DFT results

[r2SCAN with HSE06 band edges] Sr8PtSi2O14 (No. 5), oxygen vacancy, site 4c at 0.04 0.5 0.76 (remark: further charges may be stable): zero-phonon line for electron capture in charge state +1 = 2.94 eV, relaxation energy E_rel (electron capture, initial charge +1) = 0.85 eV, mean phonon energy of the q → q − 1 electron-capture transition with q = +1 = 64 meV, lower bound on the HR factor for electron capture at charge +1 = 13.3, classical electron capture barrier for charge state +1 = 1.28 eV, emission peak energy for radiative electron capture in charge state +1 = 2.09 eV
[r2SCAN+rVV10] Rb3Cd2Br3Cl4 (No. 71): mean atomic volume = 31.6 A^3/atom
[r2SCAN] La2AsO2 (I4/mmm): reflectance at 450 nm = 16 %, reflectance at 550 nm = 9 %, reflectance at 633 nm = 13 %, reflectance at 650 nm = 26 %
[r2SCAN+rVV10 with HSE06 band edges] InSb2S4Cl (C2/m), Sn on In's site: unpaired electron count at charge +1 = 0.00, unpaired electron count at charge 0 = 1, unpaired electron count at charge -1 = 0.00
[r2SCAN+rVV10] HgIn2Se4 (mercury indium selenide) (No. 111): net spin moment = 0.00 μB per atom
[r2SCAN] Ca2Au3GaGe4 (No. 115): nearest-neighbour bond length d(Au–Ge) = 2.48 Å, nearest-neighbour bond length d(Ga–Ge) = 2.63 Å, nearest-neighbour bond length d(Ca–Ge) = 3.25 Å
[r2SCAN + SOC] CsCl-type TiBe (remark: The undoped crystal's own electrons and holes change the coefficient by 10 μV/K or more up to 10²¹ per cm³ at 300 K, up to 10²¹ at 600 K and up to 10²¹ at 900 K, and the second set's often at heavier doping and lower temperature too. Those values hang on the overlap, and on giving electrons and holes the same relaxation time. HSE06 gives these bands no gap): thermopower of the undoped material at 300 K assuming DOS-proportional scattering = -12 μV K⁻¹, thermopower of the undoped material at 600 K assuming DOS-proportional scattering = -13 μV K⁻¹, thermopower of the undoped material at 900 K assuming DOS-proportional scattering = -8 μV K⁻¹
[r2SCAN] Cu (Fm-3m), dilute Pt solute (remark: it replaces Cu): solution energy relative to the elemental solute = -0.61 eV, E_sol at the solubility limit = 0.09 eV, misfit volume ΔV = 4.8 Å³ per solute atom, strongest solute–vacancy binding energy among neighboring sites = 0.01 eV
[r2SCAN with HSE06 band edges] LaSiBO5 (P31), Eu on La's site, in the growth that favours it most: formation energy (charge 0, Fermi level at VBM) = 0.11 eV, formation energy (charge -1, Fermi level at VBM) = 3.61 eV
[PBEsol on HSE06 bands] hafnon (hafnium(IV) silicate), p-type conduction (remark: Along at least one direction, the mobility isn't converged; The power factor isn't converged with the carriers' mesh of wavevectors): effective DOS N_eff (T = 300 K) = 17 ×10¹⁹ per cm³, modeled Seebeck coefficient at a carrier concentration of 1 × 10¹⁸ cm⁻³ and 300 K = 590 μV K⁻¹, modeled (S²σ)_max at 300 K = 3.9 μW/(cm K²), high-frequency dielectric constant = 3.50, static relative permittivity = 12.3, high-energy cut-off of the phonon spectrum = 138 meV
[r2SCAN+rVV10] Ni2GaS3 (No. 9), (010)-oriented surface, 5.4 Å film: surface formation energy = 0.84 J/m2
[r2SCAN] TiNi9Si2 (No. 123): interband part of Im ε(ω) at a photon energy of 0.5 eV = 32, interband part of Im ε(ω) at a photon energy of 0.75 eV = 49, interband part of Im ε(ω) at a photon energy of 1 eV = 56, interband part of Im ε(ω) at a photon energy of 1.25 eV = 55, interband part of Im ε(ω) at a photon energy of 1.5 eV = 56, interband part of Im ε(ω) at a photon energy of 2 eV = 29